Calculated properties

GeF4 in I-43m | HSE06 | calculated bandgap 7.94 eV
Cl3Cu2Fr in Cmcm | r2SCAN+rVV10 | calculated bandgap 1.90 eV
La3MgSr3Te8 in R-3m | r2SCAN+rVV10 | calculated bandgap 0.00 eV
PPtSc in F-43m | HSE06 | calculated bandgap 0.68 eV
NiAs-type magnesium monosulfide in P63/mmc | evGW@r2SCAN | calculated bandgap 5.69 eV
monoclinic molybdenum(IV) oxide in P21/c | r²SCAN | calculated bandgap 0.00 eV
IrNbPdTa in Pmmm | r²SCAN | calculated bandgap 0.00 eV
Ba2InNdS5 in Cmc21 | HSE06 (remark: 4f levels left out) | calculated bandgap 2.57 eV
ordered Ga0.875Al0.125As in F-43m | r2SCAN+rVV10 | calculated bandgap 1.14 eV
W2RuCu in Cmmm, on the lattice of W2RuPt | SOGGA11 | calculated bandgap 0.00 eV
monoclinic arsenic(III) telluride | r2SCAN+D3 | calculated bandgap 0.53 eV; vs observed: band gap 1.0 eV (298 K)
Au4Rb4SSe2Te in Imm2, at a pressure of 4 GPa | LDA | calculated bandgap 1.50 eV